CsRb<sub>5</sub>OTe<sub>2</sub> (Cm, #8) by r2SCAN+D3(BJ)-ATM -> static dielectric constant 9
Sr<sub>2</sub>GaTaO<sub>6</sub> (strontium gallium tantalum oxide) (I4/m, #87) by DFT (PBEsol) -> static dielectric constant 27; vs experiment: Sr2GaTaO6 (phase not stated): static permittivity 27 (ceramic, microwave frequency)
Cd<sub>3</sub>MnTe<sub>4</sub> (cadmium manganese telluride) (Pmm2, #25) by r2SCAN, with PBEsol+U's ε∞ -> static dielectric constant 11
La-Ni-Bi compound LaNiBi (F-43m, #216) by DFT (PBEsol) (remark: doubtful) -> static dielectric constant 26
vacancy-ordered double perovskite Cs2SnBr6 (Fm-3m) by DFT (PBEsol) (remark: doubtful) -> static dielectric constant 7
CaO<sub>2</sub> (calcium oxide) (Pna2<sub>1</sub>, #33), (001) in-plane biaxial strain of -3% by r2SCAN+D3(BJ)-ATM -> static dielectric constant 9
FeTaMoO<sub>6</sub> (iron tantalum molybdenum oxide) (P4<sub>2</sub>nm, #102) by r2SCAN+U and HSE06 -> static dielectric constant 56
AgCu<sub>2</sub>TaSe<sub>4</sub> (silver copper tantalum selenide) (P-42m, #111) by r2SCAN and r2SCAN+rVV10 -> static dielectric constant 7
LuSbO<sub>3</sub> (R3m, #160) by r2SCAN meta-GGA -> static dielectric constant 8
Cd<sub>2</sub>(OH)<sub>3</sub>Cl (Pnma, #62) by r2SCAN meta-GGA -> static dielectric constant 6
GaO (gallium oxide) (Imm2, #44) by DFT (PBEsol) -> static dielectric constant 8
ThCN (C2/m) by r2SCAN meta-GGA -> static dielectric constant 20
WMo2Se4S2 (P3m1) by r2SCAN and r2SCAN+rVV10 -> static dielectric constant 12
La2SiO4Te (Pbcm) by r2SCAN meta-GGA -> static dielectric constant 21
LiAgGa<sub>2</sub>Te<sub>4</sub> (lithium silver gallium telluride) (I-4, #82) by r2SCAN meta-GGA -> static dielectric constant 10
Sc<sub>4</sub>Ti<sub>3</sub>O<sub>12</sub> (scandium titanium oxide) (P-1, #2) by r2SCAN meta-GGA -> static dielectric constant 30
double perovskite MoCoBa$_{2}$O$_{6}$ by r2SCAN+U and HSE06 -> static dielectric constant 24
Ca<sub>4</sub>MnO<sub>5</sub> (calcium manganese oxide) (I4/m, #87) by r2SCAN+U, with HSE06's ε∞ -> static dielectric constant 38
SnSiO<sub>3</sub> (P2/c, #13) by DFT (PBEsol) -> static dielectric constant 15
CaB<sub>2</sub>HfO<sub>6</sub> (R-3c, #167), (0001) in-plane biaxial strain of -3.6% by r2SCAN meta-GGA -> static dielectric constant 11
MgY<sub>4</sub>Se<sub>7</sub> (magnesium yttrium selenide) (Cm, #8), [010] axis strained uniaxially by +3% by DFT (PBEsol) (remark: doubtful) -> static dielectric constant 21
NaBiTe2 (R-3m) by DFT (PBEsol) -> static dielectric constant 39
Mg<sub>3</sub>(AsO<sub>4</sub>)<sub>2</sub> (P2<sub>1</sub>/c, #14) by r2SCAN meta-GGA -> static dielectric constant 6
Ba<sub>2</sub>CdH<sub>6</sub> (barium cadmium hydride) (P-3m1, #164) by DFT (PBEsol) (remark: doubtful) -> static dielectric constant 18
BaSnN<sub>2</sub> (barium tin nitride) (I-42d, #122) by DFT (PBEsol) -> static dielectric constant 19
Sr2CoUO6 (P21/c) by r2SCAN+U and HSE06 -> static dielectric constant 14
Cs<sub>4</sub>SeS<sub>5</sub> (Cm, #8) by DFT (PBEsol) (remark: doubtful) -> static dielectric constant 8
B-type Gd<sub>2</sub>O<sub>3</sub> by r2SCAN, with HSE06's ε∞ -> static dielectric constant 24; vs experiment: Gd2O3 (Ia-3): static permittivity 11.4 (polycrystal, 298 K)
wolframite NiWO<sub>4</sub> by r2SCAN+U, with HSE06's ε∞ -> static dielectric constant 15; vs experiment: static permittivity 17.4 (298 K, epsilon11 component, 5-500 kHz)
Sn(SeO<sub>3</sub>)<sub>2</sub> (Pa-3, #205) by r2SCAN meta-GGA -> static dielectric constant 6
monoclinic Sr6Sb2AsBr3 (C2/m, #12) by r2SCAN meta-GGA -> static dielectric constant 13
Ag3Sn2Ge3P6 (I-43m) by r2SCAN meta-GGA -> static dielectric constant 24